Simulation summary

According to r²SCAN, BiAl₂Au₁₀ [Fmmm, no. 69] has an E above hull of 65 meV/atom, an atomization energy per atom of 3.46 eV atom⁻¹, a Fermi-level density of states of 0.30 per eV per atom, a band-structure Sommerfeld coefficient γ_band of 9.2 mJ/(mol K²), a ρ of 15 g/cm3 and a formation energy E_f calculated with spin–orbit coupling (SOC) of -0.096 eV atom⁻¹.
At the r²SCAN level, Al₂Pd [Fm3̄m, no. 225] shows a phonon entropy at 50 K of 6.3 J/(mol K), a phonon entropy at 100 K of 24.0 J/(mol K), a phonon entropy at 200 K of 59.4 J/(mol K), a phonon entropy at 298 K of 85.2 J/(mol K), a phonon entropy at 600 K of 135.0 J/(mol K) and a phonon entropy at 1000 K of 172.8 J/(mol K).
At the r²SCAN+rVV10 level, amorphous 52.7La₂O₃-27.5HfO₂-19.8SiO₂ (mol%) (remark: a learned potential made the glass) shows a phonon contribution to the entropy at 300 K of 2.85 k_B per atom and a zero-point energy per atom of 59.8 meV/atom.
According to r²SCAN, Cu₂NiMn [P4/mmm, no. 123] has an E above hull of 58 meV/atom, an atomization energy per atom of 4.01 eV atom⁻¹, a Fermi-level density of states of 0.24 per eV per atom, a band-structure Sommerfeld coefficient γ_band of 2.24 mJ/(mol K²) and a ρ of 8.41 g/cm3.